1. LaMg2ZnP3 (P63/mmc, no. 194), (10-10) facet, Mg2P (out of Mg2ZnP3) termination above ZnP2 (out of Mg2ZnP3) and 2 La: r²SCAN occupied surface-state energy relative to the VBM 0.25 eV, mean tensile surface stress (τ11 + τ22)/2 0.4 N/m
2. MgB4O7 (Cmcm), (210) surface, ending in O (out of B3O6) over BO, B2O3 (out of B3O6), Mg, BO3 (out of B3O6), BO, B3O5 (out of B3O6) and Mg: r²SCAN occupied surface-state energy relative to the VBM 1.12 eV, surface LUMO depth below the bulk conduction band minimum 1.14 eV, mean tensile surface stress (τ11 + τ22)/2 2.1 N/m
3. InSbS4 (Imma, no. 74), (010) facet, half a plane of SbS2 termination above S: r²SCAN occupied surface-state energy relative to the VBM 0.46 eV, mean tensile surface stress (τ11 + τ22)/2 0.0 N/m
4. Na3La9O3(BO3)8 (P-62m, no. 189), (10-10) facet, half a plane of O termination above 2 La: r²SCAN occupied surface-state energy relative to the VBM 0.34 eV, surface LUMO depth below the bulk conduction band minimum 0.40 eV, mean tensile surface stress (τ11 + τ22)/2 -0.7 N/m
5. silver hexacyanocobaltate (Ag3Co(CN)6) (P-31m, no. 162), (0001) facet, half a plane of Ag termination above 3 N: r²SCAN occupied surface-state energy relative to the VBM 0.15 eV, mean tensile surface stress (τ11 + τ22)/2 -0.6 N/m
6. Sr3In(BO3)3 (R-3, no. 148), (31-42) facet, SrO (out of Sr3B3O5) termination above O, O, Sr2B3O4 (out of Sr3B3O5) and 2 O: r²SCAN occupied surface-state energy relative to the VBM 1.09 eV, surface LUMO depth below the bulk conduction band minimum 0.98 eV, mean tensile surface stress (τ11 + τ22)/2 0.1 N/m
7. Sr3Ge2B6O16 (P-1, no. 2), (001) facet, half a plane of O termination above GeO, half a plane of O and BO: r²SCAN occupied surface-state energy relative to the VBM 2.51 eV, mean tensile surface stress (τ11 + τ22)/2 0.7 N/m
8. C5H6N3NaO7 (P21/m, no. 11), (011) facet, half a plane of H termination above O, half a plane of H and Na: r2SCAN+rVV10 occupied surface-state energy relative to the VBM 0.13 eV, mean tensile surface stress (τ11 + τ22)/2 -0.1 N/m
9. Y4Hf3O12 (P-1, no. 2), (112) facet, O termination above O and 4 O: r²SCAN occupied surface-state energy relative to the VBM 0.33 eV, surface LUMO depth below the bulk conduction band minimum 0.18 eV, mean tensile surface stress (τ11 + τ22)/2 3.0 N/m
10. gallium vanadate (GaVO4) (I-4, no. 82), (100) facet, O termination above O and GaV: r²SCAN occupied surface-state energy relative to the VBM 0.42 eV, mean tensile surface stress (τ11 + τ22)/2 -0.1 N/m
11. Tb3GaO6 (Cmc21), (010) surface, ending in 2 O over O: r²SCAN (remark: 4f levels left out) occupied surface-state energy relative to the VBM 0.68 eV, surface LUMO depth below the bulk conduction band minimum 0.61 eV, mean tensile surface stress (τ11 + τ22)/2 1.4 N/m
12. BaSb2B4O12 (C2/c, no. 15), (001) facet, half a plane of Sb termination above O: r²SCAN occupied surface-state energy relative to the VBM 1.58 eV, surface LUMO depth below the bulk conduction band minimum 0.49 eV, mean tensile surface stress (τ11 + τ22)/2 -0.3 N/m
13. ordered Sr0.2Ca0.8O (C2/m, no. 12), (010) facet, SrCa4O5 termination above SrCa4O5: r²SCAN occupied surface-state energy relative to the VBM 0.60 eV, surface LUMO depth below the bulk conduction band minimum 0.90 eV, mean tensile surface stress (τ11 + τ22)/2 0.8 N/m
14. SrHfV2O8 (C2/m, no. 12), (101) facet, 2 O termination above 2 O and V: r²SCAN occupied surface-state energy relative to the VBM 0.37 eV, mean tensile surface stress (τ11 + τ22)/2 1.3 N/m
15. Ca4Ru2O9 (P21/c, no. 14), (100) facet, half a plane of Ca termination above O and Ca: r²SCAN occupied surface-state energy relative to the VBM 0.16 eV, surface LUMO depth below the bulk conduction band minimum 0.15 eV, mean tensile surface stress (τ11 + τ22)/2 0.6 N/m
16. P2Se2O9 (Cc, no. 9), (010) facet, O (out of SeO2) termination above SeO (out of SeO2) and PO: r²SCAN occupied surface-state energy relative to the VBM 0.22 eV, surface LUMO depth below the bulk conduction band minimum 0.42 eV, mean tensile surface stress (τ11 + τ22)/2 0.3 N/m
17. BaSrNb4O12 (P4/mmm), (001) surface, ending in half a plane of SrO2 over Nb2O4: r²SCAN occupied surface-state energy relative to the VBM 0.11 eV, mean tensile surface stress (τ11 + τ22)/2 1.2 N/m
18. Ba3Cr2MoO9 (P63/mmc, no. 194), (10-12) facet, Ba (out of BaO2) termination above half a plane of Ba, 2 O (out of BaO2) and Cr: r2SCAN+U occupied surface-state energy relative to the VBM 0.20 eV, surface LUMO depth below the bulk conduction band minimum 0.28 eV, mean tensile surface stress (τ11 + τ22)/2 -0.1 N/m
19. KC6HO4Cl2·2H2O (P21/c, no. 14), (011) facet, H (out of CHO) termination above O (out of CHO), H2Cl (out of C2H2OCl), H, half a plane of O, C2O (out of C2H2OCl), HO, CH (out of CHO), C, 2 O, HO, C2HCl, CO (out of CHO) and KO: r2SCAN+rVV10 occupied surface-state energy relative to the VBM 0.21 eV, surface LUMO depth below the bulk conduction band minimum 0.12 eV, mean tensile surface stress (τ11 + τ22)/2 0.0 N/m
20. BaSr2O3 (Immm, no. 71), (001) facet, half a plane of BaO termination above Sr: r²SCAN occupied surface-state energy relative to the VBM 0.12 eV, surface LUMO depth below the bulk conduction band minimum 0.41 eV, mean tensile surface stress (τ11 + τ22)/2 0.7 N/m
21. lanthanum copper oxytelluride (LaCuOTe) (P4/nmm, no. 129), (101) facet, La termination above CuO: r²SCAN occupied surface-state energy relative to the VBM 0.21 eV, mean tensile surface stress (τ11 + τ22)/2 0.2 N/m
22. Ba2CuWO6 (I4/mmm, no. 139), (101) facet, half a plane of Cu termination above BaO2: r²SCAN occupied surface-state energy relative to the VBM 0.12 eV, surface LUMO depth below the bulk conduction band minimum 0.71 eV, mean tensile surface stress (τ11 + τ22)/2 -0.6 N/m
23. stillwellite-type barium borophosphate, (10-10) facet, half a plane of O termination above half a plane of O and BaP: r²SCAN occupied surface-state energy relative to the VBM 0.44 eV, surface LUMO depth below the bulk conduction band minimum 0.38 eV, mean tensile surface stress (τ11 + τ22)/2 1.0 N/m
24. ordered K1.5Na0.5SO4 (P-3m1, no. 164), (0001) facet, half a plane of K termination above O: r²SCAN occupied surface-state energy relative to the VBM 0.13 eV, mean tensile surface stress (τ11 + τ22)/2 0.1 N/m
25. barium zincate (BaZnO2) (Cmcm, no. 63), (100) facet, BaZnO2 termination above BaZnO2: r²SCAN occupied surface-state energy relative to the VBM 0.13 eV, surface LUMO depth below the bulk conduction band minimum 0.31 eV, mean tensile surface stress (τ11 + τ22)/2 -0.2 N/m
26. ordered Ta1.8Nb0.2O5 (I-4, no. 82), (100) facet, half a plane of O termination above TaO: r²SCAN occupied surface-state energy relative to the VBM 0.39 eV, mean tensile surface stress (τ11 + τ22)/2 2.0 N/m
27. orthorhombic perovskite strontium hafnate (Pnma, no. 62), (001) facet, 2 O termination above O: r²SCAN occupied surface-state energy relative to the VBM 0.36 eV, surface LUMO depth below the bulk conduction band minimum 0.11 eV, mean tensile surface stress (τ11 + τ22)/2 1.4 N/m